crystal & symmetry & case & theory & remark & formation energy with Fermi level in mid gap [eV] \\
\hline
tetragonal CuBO2 & I-42d, No. 122 & V_O center, under the most favorable growth conditions for the defect & r2SCAN with HSE06 band edges & further charges may be stable & 2.70 \\
chalcopyrite ZnGeP2 & I-42d, No. 122 & Al_Ge center, under the most favorable growth conditions for the defect & r2SCAN with HSE06 band edges & - & -0.13 \\
monoclinic Ho2Si4CN6 & P2_1/c, No. 14 & C_Si center, 4e position (0.5, 0.52, 0.25), grown under conditions most conducive to this defect & r2SCAN with HSE06 band edges & - & 3.71 \\
rhombohedral AgInS2 & R-3m, No. 166 & In_Ag center, under the most favorable growth conditions for the defect & r2SCAN with HSE06 band edges & further charges may be stable & -0.16 \\
kesterite-type Cu2ZnGeS4 & - & V_Zn center, under the most favorable growth conditions for the defect & r2SCAN with HSE06 band edges & further charges may be stable & 0.64 \\
orthorhombic KAuSe & Cmcm, No. 63 & H_i center, under the most favorable growth conditions for the defect & r2SCAN+rVV10 with HSE06 band edges & - & 1.89 \\
2H-SnS2 & - & V_Sn center, under the most favorable growth conditions for the defect & r2SCAN+rVV10 with HSE06 band edges & - & 2.39 \\
tetragonal Sr3Sc2O6 & I4/mmm, No. 139 & La_Sr center, 2a site, fractional coordinates 0, 0, 0, growth limit where the defect forms most readily & r2SCAN with HSE06 band edges & further charges may be stable & -1.78 \\
rhombohedral CaCN2 & R-3m, No. 166 & Dy_Ca center, under the most favorable growth conditions for the defect & r2SCAN with HSE06 band edges & further charges may be stable & 0.41 \\
orthorhombic Sr2MgSb2 & Cmc2_1, No. 36 & Li_Mg center, under the most favorable growth conditions for the defect & r2SCAN+rVV10 with HSE06 band edges & - & 0.23 \\
2H-GaS & - & Se_S center, under the most favorable growth conditions for the defect & r2SCAN+rVV10 with HSE06 band edges & - & 0.03 \\
AcCl3 & P63/m & Dy on Ac's site, in the growth that favours it most & r2SCAN+rVV10 with HSE06 band edges & - & 0.42 \\
orthorhombic In2TiO5 & Pnma, No. 62 & V_O center, 4c site at fractional coordinates (0.37, 0.25, 0.15), growth optimized for forming this defect & r2SCAN with HSE06 band edges & - & -1.44 \\
tetragonal Sm2Ti2O5S2 & I4/mmm, No. 139 & vanadium at the Ti position, under the most favorable growth conditions for the defect & r2SCAN with HSE06 band edges & - & 0.51 \\
CuAuSe4 & P21/m & Sb on Se's site, site 4f at 0.1 0.5 0.31, in the growth that favours it most & r2SCAN with HSE06 band edges & - & 1.35 \\
β-MgSO4 & - & Tb_Mg center, under the most favorable growth conditions for the defect & r2SCAN with HSE06 band edges & - & 1.53 \\